Simulation summary

| formula | space group | system | method | neptunium isomer shift referenced to NpAl2 [mm/s] |
|---|---|---|---|---|
| Cs4NpBr7 | C2/m | 237Np Mössbauer spectrum | r²SCAN | 29 |
| Ca2NpN3 | C2/m | 237Np Mössbauer spectrum | r²SCAN | -31 |